At the harmonic phonons (r2SCAN+U+rVV10, with PBEsol+U's Born charges) level, Mn3Si4O12 (space group P-1) shows a ratio of the lowest phonon gap's upper edge to its lower (1 if there is no gap) by r2SCAN+U of 1.03, a zero-point energy by r2SCAN+U of 91.2 meV per atom, a vibrational entropy at 298 K by r2SCAN+U of 277 J/(mol K) and a harmonic heat capacity at 298 K by r2SCAN+U of 308 J/(mol K). At the harmonic phonons (r2SCAN+U, with PBEsol+U's Born charges) level, Ag2Zn2Fe(PO4)3 (space group Cc) (element: Ag) shows a ratio of the lowest phonon gap's upper edge to its lower (1 if there is no gap) by r2SCAN+U of 1.03, a zero-point energy by r2SCAN+U of 80.4 meV per atom, a vibrational entropy at 298 K by r2SCAN+U of 400 J/(mol K), a harmonic heat capacity at 298 K by r2SCAN+U of 348 J/(mol K), a mean frequency of Ag's vibrations by r2SCAN+U of 79 cm⁻¹ and a mean force constant of Ag by r2SCAN+U of 55 N/m. According to harmonic phonons (r2SCAN+U, with PBEsol+U's Born charges), Ba4MnTiO8 (space group Cmmm) has a ratio of the lowest phonon gap's upper edge to its lower (1 if there is no gap) by r2SCAN+U of 1.03, a zero-point energy by r2SCAN+U of 52.7 meV per atom, a vibrational entropy at 298 K by r2SCAN+U of 333 J/(mol K) and a harmonic heat capacity at 298 K by r2SCAN+U of 293 J/(mol K). At the harmonic phonons (r2SCAN+U, with PBEsol+U's Born charges) level, LiNbO3-type lead nickelate (PbNiO3) shows a ratio of the lowest phonon gap's upper edge to its lower (1 if there is no gap) by r2SCAN+U of 1.13, a zero-point energy by r2SCAN+U of 59.2 meV per atom, a vibrational entropy at 298 K by r2SCAN+U of 104.5 J/(mol K) and a harmonic heat capacity at 298 K by r2SCAN+U of 100.5 J/(mol K). At the harmonic phonons (r2SCAN+U, with PBEsol+U's Born charges) level, CuMg14CdO16 (space group Pmmm) shows a ratio of the lowest phonon gap's upper edge to its lower (1 if there is no gap) by r2SCAN+U of 1, a zero-point energy by r2SCAN+U of 69.6 meV per atom, a vibrational entropy at 298 K by r2SCAN+U of 490 J/(mol K) and a harmonic heat capacity at 298 K by r2SCAN+U of 605 J/(mol K). According to r2SCAN+U, harmonic, W3TeO12 (space group P1) has a ratio of the lowest phonon gap's upper edge to its lower (1 if there is no gap) by r2SCAN+U of 1.25, a zero-point energy by r2SCAN+U of 75.5 meV per atom and a vibrational entropy at 298 K by r2SCAN+U of 285 J/(mol K). According to harmonic phonons (r2SCAN+U, with PBEsol+U's Born charges), alpha-copper(II) orthovanadate (Cu3V2O8) has a ratio of the lowest phonon gap's upper edge to its lower (1 if there is no gap) by r2SCAN+U of 1.07, a zero-point energy by r2SCAN+U of 70.9 meV per atom, a vibrational entropy at 298 K by r2SCAN+U of 263 J/(mol K) and a harmonic heat capacity at 298 K by r2SCAN+U of 240 J/(mol K). According to harmonic phonons (r2SCAN+U, with PBEsol+U's Born charges), Li5Mn7O16 (space group P2/m) has a ratio of the lowest phonon gap's upper edge to its lower (1 if there is no gap) by r2SCAN+U of 1, a zero-point energy by r2SCAN+U of 80.0 meV per atom, a vibrational entropy at 298 K by r2SCAN+U of 375 J/(mol K) and a harmonic heat capacity at 298 K by r2SCAN+U of 487 J/(mol K).